DFT results

hexagonal NaSnAs (P63mc) by HSEsol -> unit cell volume (6 atoms) 160.4 Å³, volume per atom 26.73 Å³
tetragonal Ba2MgZn3In4 (P-4m2) by r²SCAN -> unit cell volume (10 atoms) 264.2 Å³
trigonal Al4P3As (P3m1) by PET-OMat-S+D3(BJ) (machine-learned potential) -> unit cell volume (8 atoms) 166.8 Å³
trigonal Cs3GdI6 (P-31c) by GGA-PBE -> unit cell volume (20 atoms) 1261 Å³
monoclinic C2H3AgClN (P21/m) by HSE06+D3(BJ) -> unit cell volume 218.7 Å³, number of atoms in the cell 16, volume per atom 13.67 Å³
monoclinic In2Ti5O12 (C2/m) by r²SCAN -> unit cell volume 966.0 Å³, number of atoms in the cell 76, volume per atom 12.71 Å³
monoclinic Mg2Ir2Ga3 (C2/m) by GGA-PBEsol -> unit cell volume 235.9 Å³, number of atoms in the cell 14
triclinic C4H12I4N2 (P-1) by HSE -> unit cell volume 355.5 Å³, number of formula units Z 1
cubic Mg4Co6PdAs6 (Im-3m) by r2SCAN+rVV10 -> unit cell volume 478.7 Å³, number of atoms in the cell 34
trigonal In5AlN6 (P3m1) by GFN1-xTB (tight binding) -> unit cell volume (12 atoms) 198.6 Å³
triclinic CsTlCaSi4O10 (P-1) by r2SCAN+rVV10 -> unit cell volume 538.9 Å³, number of atoms in the cell 34
Nb3As2Te2 (R-3m) by optB86b-vdW -> unit cell volume (hexagonal axes, 21 atoms) 446.7 Å³
Ti2CrPt (Fm-3m) by PET-OMat-S (machine-learned potential) -> unit cell volume 235.9 Å³, number of atoms in the cell 16
Mg2Hf3GeO10 (Cm) by GGA-PBEsol -> unit cell volume (Z = 2) 403.9 Å³
Na2Ni2C12O12·2H2O (P21/c) by r²SCAN -> unit cell volume (68 atoms) 703.8 Å³
hexagonal Te2Se (P63mc) by HSE06+D3 -> unit cell volume 179.0 Å³, number of atoms in the cell 6, volume per atom 29.84 Å³
rhombohedral NaTl2Al3F12 (R-3m) by r²SCAN -> unit cell volume (hexagonal axes) 744.1 Å³, number of formula units Z 3, volume per atom 13.78 Å³
rhombohedral Na3V(SO4)3 (R3c) by r²SCAN -> unit cell volume (hexagonal axes) 1396 Å³, number of atoms in the cell 114
orthorhombic Hf2NbSi2Ge (Cmmm) by PET-MAD-S 1.6 (machine-learned potential) -> unit cell volume 206.6 Å³, number of formula units Z 2, volume per atom 17.22 Å³
monoclinic VFe5C2 (P21) by SevenNet-0 (machine-learned potential) -> unit cell volume 155.2 Å³, number of atoms in the cell 16, volume per atom 9.699 Å³
rock-salt cadmium telluride by LDA -> unit cell volume 210.4 Å³, number of atoms in the cell 8
hexagonal molybdenum mononitride (P63/mmc) by GGA-PBEsol -> unit cell volume (Z = 4) 78.61 Å³
tetragonal TiTa2Mo5 (I4/mmm) by r²SCAN -> unit cell volume (Z = 2) 258.9 Å³
MgP2O6 (I-42m) by r²SCAN -> unit cell volume (36 atoms) 703.1 Å³
SnVF6 (R-3) by r2SCAN+U -> unit cell volume (hexagonal axes, Z = 3) 330.2 Å³, volume per atom 13.76 Å³
rhombohedral Zn5SSe2Te2 (R3m) by r2SCAN+D3(BJ) -> unit cell volume (hexagonal axes) 718.1 Å³, number of atoms in the cell 30
rhombohedral Rb2ScNp3O12 (R-3m) by r²SCAN -> unit cell volume (hexagonal axes) 959.6 Å³, number of formula units Z 3
orthorhombic Ta3V2OsIr2 (Pmm2) by r²SCAN -> unit cell volume 123.7 Å³, number of atoms in the cell 8, volume per atom 15.46 Å³
trigonal InAl5As2Sb4 (P3m1) by GGA-PBEsol -> unit cell volume 334.1 Å³, number of atoms in the cell 12
orthorhombic Ta3Ge5 (Pmmm) by GGA-PBE -> unit cell volume (Z = 1) 136.7 Å³, volume per atom 17.09 Å³
Ni (Fm-3m) by revPBE -> unit cell volume (4 atoms) 44.46 Å³, volume per atom 11.11 Å³
CdIn2GeP4 (I-42m) by MACE-MPA-0 (machine-learned potential) -> unit cell volume 398.2 Å³, number of formula units Z 2